Computed values

compound; symmetry; functional; remark; result
FeCoMnNi; P2/m; DFT (LDA); not the ground state; net moment per formula unit 3.50 μB
mercury palladium vanadium sulfide (HgPdV2S4); C2/m; DFT (PBEsol); -; M_tot per f.u. 0.00 μ_B
calcium manganese selenide (CaMnSe2); I4_1/amd; DFT (r2SCAN); -; net magnetic moment 0.00 μB per formula unit
magnesium titanium nitride (MgTiN2); Fd-3m; DFT (r2SCAN); -; total magnetization 0.00 μB per formula unit
D019 Co3Pt; -; DFT (r2SCAN); -; M_tot per f.u. 6.03 μ_B
lanthanum magnesium niobium nitride (LaMg2NbN4); I-42m; DFT (r2SCAN); -; total spin moment 0.00 μB per formula unit
Ta13C12Sb; R-3m; DFT (r2SCAN); -; total magnetic moment 0.00 μB per formula unit
BaSrLa2CoTe2O12; R3; hybrid DFT (HSE06); another spin order may be lower; net magnetic moment 3.00 μB/formula unit